rhombohedral RhGeTe3 (R-3), fluorine-for-tellurium substitution, growth conditions giving the lowest defect formation energy
functional: r2SCAN+rVV10 with HSE06 band edges
remark: further charges may be stable
formation energy in the +1 charge state with the Fermi level at the valence band maximum: 1.75 eV
formation energy in the 0 charge state with the Fermi level at the valence band maximum: 2.08 eV
formation energy in the -1 charge state with the Fermi level at the valence band maximum: 2.37 eV

monoclinic BaWO4 (P21/c), fluorine-for-oxygen substitution, 4e site at (0.14, 0.75, 0.71), most favorable growth conditions for the defect
functional: r2SCAN with HSE06 band edges
remark: further charges may be stable
formation energy in the +1 charge state with the Fermi level at the valence band maximum: -2.88 eV
formation energy in the 0 charge state with the Fermi level at the valence band maximum: 0.94 eV

monoclinic As2Se2S (C2/m), sulfur self-interstitial, growth conditions giving the lowest defect formation energy
functional: r2SCAN+rVV10 with HSE06 band edges
remark: further charges may be stable
formation energy in the 0 charge state with the Fermi level at the valence band maximum: 0.84 eV
formation energy in the -2 charge state with the Fermi level at the valence band maximum: 2.77 eV

monoclinic RbGaCr2O8 (C2/m), magnesium-for-gallium substitution, μ_i fixed by the host's decomposition phases
functional: r2SCAN with HSE06 band edges
formation energy in the +1 charge state with the Fermi level at the valence band maximum: 1.51 eV
formation energy in the 0 charge state with the Fermi level at the valence band maximum: 1.44 eV
formation energy in the -1 charge state with the Fermi level at the valence band maximum: 2.52 eV

CsMgH3 (R-3m), Mg vacancy, site 6c at 0 0 0.38, in equilibrium with the phases into which the crystal would decompose
functional: r2SCAN with HSE06 band edges
formation energy in the +2 charge state with the Fermi level at the valence band maximum: -1.38 eV
formation energy in the +1 charge state with the Fermi level at the valence band maximum: 1.23 eV
formation energy in the 0 charge state with the Fermi level at the valence band maximum: 2.08 eV
formation energy in the -2 charge state with the Fermi level at the valence band maximum: 7.55 eV

chalcostibite CuSbS2 (Pnma), Sb on S's site, site 4c at 0.12 0.25 0.32, in the growth that favours it most
functional: r2SCAN+rVV10 with HSE06 band edges
remark: further charges may be stable
formation energy in the -1 charge state with the Fermi level at the valence band maximum: 1.91 eV

orthorhombic BaThBr6 (Pmma), barium-on-thorium antisite, growth conditions giving the lowest defect formation energy
functional: r2SCAN+rVV10 with HSE06 band edges
remark: further charges may be stable
formation energy in the -1 charge state with the Fermi level at the valence band maximum: 3.67 eV
formation energy in the -2 charge state with the Fermi level at the valence band maximum: 4.79 eV

Sr2ScGaO5 (Ima2), La on Sr's site, in the growth that favours it most
functional: r2SCAN with HSE06 band edges
formation energy in the +1 charge state with the Fermi level at the valence band maximum: -2.74 eV
formation energy in the -1 charge state with the Fermi level at the valence band maximum: 4.86 eV

GaAlP2 (P-4m2), Mg on Ga's site, in the growth that favours it most
functional: r2SCAN with HSE06 band edges
formation energy in the +1 charge state with the Fermi level at the valence band maximum: 2.35 eV
formation energy in the 0 charge state with the Fermi level at the valence band maximum: 1.62 eV
formation energy in the -1 charge state with the Fermi level at the valence band maximum: 1.69 eV

CuPt-ordered Ga2AsP, silicon-for-gallium substitution, under growth conditions most conducive to the defect, on the 3a site at (0, 0, 0)
functional: r2SCAN with HSE06 band edges
formation energy in the +1 charge state with the Fermi level at the valence band maximum: -0.56 eV
formation energy in the 0 charge state with the Fermi level at the valence band maximum: 1.28 eV
formation energy in the -1 charge state with the Fermi level at the valence band maximum: 3.38 eV

triclinic Ga3AlO6 (P-1), cerium-for-gallium substitution, Wyckoff position 2i (0.08, 0.32, 0.19), at the chemical potential limit that most favours the defect
functional: r2SCAN with HSE06 band edges
formation energy in the +1 charge state with the Fermi level at the valence band maximum: -1.07 eV
formation energy in the 0 charge state with the Fermi level at the valence band maximum: 2.48 eV

RuIn3 (P42/mnm), B on In's site, site 4c at 0 0.5 0, in the growth that favours it most
functional: r2SCAN with HSE06 band edges
formation energy in the 0 charge state with the Fermi level at the valence band maximum: 2.04 eV